We ran r2SCAN on hexagonal Ti4GeN3 in #194 and found that its rms displacement along one axis at 0 K (Ti) is 0.038 Å, its rms displacement along one axis at 0 K (Ge) is 0.042 Å and its rms displacement along one axis at 0 K (N) is 0.049 Å.
We ran Tersoff (force field) on hexagonal ZnO in #186 ((11-20) plane strained biaxially by -1%) and found that its lowest optical phonon at the zone centre (negative if imaginary) is 41.82 cm⁻¹.
When rhombohedral SnCdK2I6 in #146 is calculated with AM05, the elastic constant C13 is 12.66 GPa, the elastic constant C33 is 18.44 GPa, the elastic constant C44 is 4.01 GPa, the Poisson's ratio (Hill average) is 0.384, the longitudinal speed of sound in a polycrystal is 2.326 km/s and the transverse speed of sound in a polycrystal is 1.011 km/s.
When hexagonal AlCuGd in #189 is calculated with r2SCAN, the site moments (Gd) is 7.19 μB.